Simulation summary

## KAg₃ZrSe₄ (P4̄3m, No. 215)
PBEsol results
volume: 29.0 Å³ per atom

## IrCuGe₄ (I4/mcm, No. 140)
r²SCAN results
quadrupole coupling size (Ge): 17.6 MHz
highest NQR line (Ge): 2.92 MHz

## Y3O3S (R-3)
r2SCAN shifted to the HSE06 gap results
computed onset above band gap: 0.44 eV
onset of direct absorption at 10 per μm: 1.99 eV
direct absorption at 589 nm: 22 per μm
efficiency of an ideal solar cell 0.5 μm thick by direct absorption: 18.5 %

## LaMnSbO₆ (P312, No. 149), (0001) in-plane biaxial strain of +1%
rVV10+U results
volume: 13.8 Å³ per atom

## Fm-3m Ar(111) on P-3m1 MgAl2C2(0001), fit 2
r2SCAN+rVV10 with HSE06 band edges results
valence offset (film less substrate): -6.89 eV
conduction offset (film less substrate): 0.997 eV

## Sr₂ZnAsBi (Cmc2₁, No. 36), neutral Bi vacancy defect (Vac_Bi), supercell size: 30 atoms, reference: pure elements
TM results
remark: doubtful: it includes the strain energy of another functional's geometry
formation energy: 2.78 eV

## ordered Mg₀.₅Cd₀.₅Sc (P4/mmm, No. 123)
PBEsol results
lowest optical phonon at the zone centre (negative if imaginary): 78.82 cm⁻¹
resistivity from phonons at 300 K (in the basal plane): 44.80 μΩ cm
resistivity from phonons at 300 K (along c): 25.16 μΩ cm
electron-phonon coupling constant λ: 0.257
electrons' mean free path at 300 K: 4.987 nm

## LuFe₅P₃ (Pnma, No. 62)
r²SCAN results
field gradient Vzz (Lu): -2.97 ×10²¹ V/m²
field gradient's asymmetry (Lu): 0.53
quadrupole coupling size (Lu): 251 MHz
highest NQR line (Lu): 52.1 MHz

## Cs5PS4Cl2 (Amm2)
r2SCAN+rVV10 results
field gradient Vzz (P): 0.35 ×10²¹ V/m²
field gradient's asymmetry (P): 0.39
field gradient Vzz (Cl): -1.45 ×10²¹ V/m²
field gradient's asymmetry (Cl): 0.24
quadrupole coupling size (Cl): 2.86 MHz
highest NQR line (Cl): 1.44 MHz

## CaAu₆Ga (P4/mmm, No. 123)
r²SCAN results
states at Fermi level with spin-orbit coupling: 0.33 per eV per atom

## CrNi5Ir6 (C2/m), 193Ir Mössbauer spectrum
r²SCAN results
mean isomer shift against Ir metal: 0.72 mm/s

## Ca₂PtSnO₆ (P2₁/c, No. 14), Pt vacancy defect (Vac_Pt)
r2SCAN with HSE06 band edges results
remark: further charges may be stable
unpaired electrons (charge +2): 0.00
unpaired electrons (charge 0): 0.00
unpaired electrons (charge -3): 1
unpaired electrons (charge -4): 0.00

## ordered Mg₀.₂Cd₀.₈S₀.₈Te₀.₂ (I4̄m2, No. 119)
r²SCAN results
formation energy: -0.89 eV per atom

## CrV3Se6 (P-1), at 600 K
r²SCAN results
lattice thermal conductivity within one 100 nm grain (a): 1.0 W/(m K)
lattice thermal conductivity within one 100 nm grain (b): 0.98 W/(m K)
lattice thermal conductivity within one 100 nm grain (c): 0.88 W/(m K)

## LuTaO₄ (I4₁/a, No. 88), O interstitial (Oᵢ)
r2SCAN with HSE06 band edges results
remark: further charges may be stable
unpaired electrons (charge +2): 0.00
unpaired electrons (charge +1): 1
unpaired electrons (charge 0): 0.00
unpaired electrons (charge -2): 0.00

## Li2InGaO4 (P2/m)
r²SCAN results
energy above hull: 67 meV/atom
cohesive energy: 4.49 eV/atom
density: 5.52 g/cm³

## Li₃Ag₂Cl₆ (C2/m, No. 12)
HSE06 results
computed gap of one spin: 5.21 eV

## Hf₆RuSi₂ (P6̄2m, No. 189)
r²SCAN results
states at the Fermi level: 1.00 per eV per atom

## tetrataenite (NiFe), under uniaxial strain of +3% in the [100] direction, other dimensions fixed
LDA results
magnetic moment: 1.49 μB per atom
experimental value: unstrained Fe0.5Ni0.5 (alloy, Fm-3m): saturation moment per atom = 1.56 μB (single crystal, 300 K, disordered, volume magnetization)

## CeGaO₃ (Pnma, No. 62)
r2SCAN+U results
bulk over shear modulus: 2.14
longitudinal sound speed: 6.36 km/s
transverse sound speed: 3.42 km/s
mean sound speed: 3.82 km/s
Debye temperature: 500 K
minimum lattice thermal conductivity: 1.4 W/(m K)

## MoWSiGe3 (Cm), 2 + 2 superlattice
r2SCAN-L results
density of states within about 0.4 eV of the Fermi level: 0.210 states/eV per atom

## Ba(110) on W2C(101) (ζ-Fe2N structure)
r2SCAN+rVV10 results
work of separation: 2.28 J/m²
work of adhesion (at most twice the metal's surface energy): 0.80 J/m²
contact angle: 0 degrees
spacing: 2.28 Å

## AgCuZnSnTe4 (I-4), Mg on Cu's site, in the growth that favours it most
r2SCAN+rVV10 with HSE06 band edges results
formation energy with Fermi level in mid gap: 0.60 eV

## Sr₂Rh₂Zn (Immm, No. 71)
r²SCAN results
mean Bader charge (Sr): 1.25 e
mean Bader charge (Rh): -1.20 e
mean Bader charge (Zn): -0.10 e